Simulation summary

compound; space group; theory; remark; Pugh ratio (K/G); longitudinal sound velocity [km/s]; S-wave velocity VS [km/s]; average acoustic velocity [km/s]; characteristic Debye temperature Θ [K]; κ_min [W m-1 K-1]
Zr3Fe2; P4/mmm; DFT-r2SCAN; metallic, and in good metals electrons carry most of the heat; 2.59; 4.79; 2.42; 2.71; 310; 0.79
Sr3Pd3Zn; Cmcm; DFT-r2SCAN; metallic, and in good metals electrons carry most of the heat; 2.28; 3.64; 1.92; 2.14; 218; 0.49